Calculated properties

Mg₄S₂SeTe in Cm, #8 by SG4 => unit cell volume 410.8 Å³, number of atoms in the cell 16
MoVO₅ in P4/n, #85 by DFT (PBE) => unit cell volume (Z = 2) 212.5 Å³, volume per atom 15.18 Å³